DFT results

At the MACE-MPA-0 (machine-learned potential) level, Ag2Cu2TiSe4 (I-42m) shows a unit cell volume (18 atoms) of 417.1 Å³.
At the PET-OMat-S (machine-learned potential) level, Ga5N2P3 (R3m) shows a conventional cell volume (hexagonal axes, Z = 3) of 511.8 Å³ and a volume per atom of 17.06 Å³.
At the rev-vdW-DF2 level, MgIn2Te4 (I-4) shows a cell volume (Z = 2) of 496.4 Å³ and a volume per atom of 35.46 Å³.
According to DFT (r2SCAN), Ta2NbIr (P42/mmc) has a cell volume V (8 atoms) of 136.0 Å³ and a volume per atom of 17.01 Å³.